Computed values

[r2SCAN+rVV10] Rb5K2Ag8V5O20 (C2): unit-cell volume = 1283 Å³, number of formula units Z = 2, volume per atom = 16.04 Å³
[DFT-PBEsol] cesium vanadium oxide (CsVO2) (P4/mmm, No. 123) (remark: not the ground state): unit-cell volume = 66.14 Å³, number of formula units Z = 1, volume per atom = 16.53 Å³
[DFT-r2SCAN] magnesium tin oxide (Mg2SnO4) (Pbam, No. 55): unit-cell volume (Z = 2) = 155.3 Å³
[DFT-r2SCAN] intermetallic Pt3Pb3Bi4 (P4/m, No. 83): unit-cell volume = 1053 Å³, number of atoms in the cell = 40
[DFT-PBEsol] intermetallic RuPd8 (I4/mmm, No. 139): unit-cell volume (18 atoms) = 260.5 Å³, volume per atom = 14.47 Å³
[DFT-r2SCAN] platinum copper antimonide (Pt5Cu4Sb) (P-1, No. 2): unit-cell volume = 145.4 Å³, number of formula units Z = 1
[PBE+U] tin chromium oxide (SnCr3O7) (P21/m, No. 11): unit-cell volume = 252.6 Å³, number of atoms in the cell = 22
[DFT-r2SCAN] intermetallic CeIrGa3 (Fmm2, No. 42): unit-cell volume (20 atoms) = 379.5 Å³
[DFT-r2SCAN] V15RhB16 (Pmm2): unit-cell volume = 288.6 Å³, number of formula units Z = 1
[r2SCAN+rVV10] Y2SnSiO7 (Cm, No. 8): unit-cell volume = 311.1 Å³, number of formula units Z = 2
[DFT-PBEsol] titanium oxide (Ti6O) (P-31m, No. 162): unit-cell volume (Z = 1) = 103.7 Å³
[DFT-PBEsol] lead oxide (PbO2) (I41/amd, No. 141): unit-cell volume (12 atoms) = 193.7 Å³, volume per atom = 16.14 Å³
[r2SCAN+D3(BJ)] Zr2GeAsTe2 (P-4m2, No. 115): unit-cell volume (6 atoms) = 130.5 Å³
[PET-OMAD-S (machine-learned potential)] HgBr3 (C2) (remark: doubtful: it relaxed to a cell whose proportions differ from the given one's by over 8%): unit-cell volume (Z = 4) = 557.5 Å³
[DFT-HSE06] intermetallic NbRh2Cu (P4/mmm, No. 123): unit-cell volume (4 atoms) = 55.67 Å³, volume per atom = 13.92 Å³
[MACE-MPA-0 (machine-learned potential)] intermetallic ZrRuCoGa (P4/nmm, No. 129): unit-cell volume (8 atoms) = 118.5 Å³, volume per atom = 14.81 Å³
[RPBE] intermetallic TiTaAl2 (I4/mmm, No. 139): unit-cell volume (Z = 2) = 133.5 Å³, volume per atom = 16.69 Å³
[DFT-r2SCAN] Na2ZnSnSTe3 (Cm, No. 8): unit-cell volume (Z = 2) = 524.7 Å³
[PET-OMAD-S (machine-learned potential)] calcium iridium silicide (Ca2IrSi) (Amm2, No. 38): unit-cell volume (8 atoms) = 185.8 Å³, volume per atom = 23.23 Å³
[DFT-PBEsol] scandium aluminum nitride (ScAlN2) (P-4m2, No. 115): unit-cell volume = 49.08 Å³, number of formula units Z = 1
[DFT-PBEsol] Ba3Sr3Mg3Zn2HgN3 (Pmmm, No. 47): unit-cell volume = 375.9 Å³, number of formula units Z = 1
[DFT-HSE06] gallium tin sulfide (Ga2SnS) (I-42d, No. 122): unit-cell volume (16 atoms) = 402.7 Å³
[rev-vdW-DF2] W2Mo2S5Te3 (P3m1, No. 156): unit-cell volume = 244.5 Å³, number of formula units Z = 1
[DFT-r2SCAN] Cs3HgH5 (I4/mcm): unit-cell volume (Z = 4) = 891.7 Å³
[PET-MAD-S 1.6 (machine-learned potential)] SrPt3Si2 (P6/mmm): unit-cell volume = 105.5 Å³, number of formula units Z = 1
[DFT-PBEsol] Y4ZnPdAu2Al8 (Cm, No. 8): unit-cell volume = 600.0 Å³, number of atoms in the cell = 32
[r2SCAN+rVV10] sodium samarium thulium selenide (Na3SmTm2Se6) (C2/m, No. 12): unit-cell volume (Z = 2) = 598.8 Å³
[PET-OMAD-S (machine-learned potential)] SrAl2Si2 (P-3m1): unit-cell volume (5 atoms) = 110.7 Å³
[DFT-r2SCAN] intermetallic MoPd7 (I4/mmm, No. 139): unit-cell volume (16 atoms) = 238.4 Å³
[optB88-vdW] Ca2MgSi2O7 (P-421m): unit-cell volume (24 atoms) = 307.9 Å³
[PET-OMat-S+D3(BJ) (machine-learned potential)] PbCd3SeTe3 (Pmm2, No. 25): unit-cell volume (8 atoms) = 288.6 Å³
[DFT-r2SCAN] barium calcium nickel germanide (BaCaNi3Ge2) (Pmma, No. 51): unit-cell volume (14 atoms) = 280.1 Å³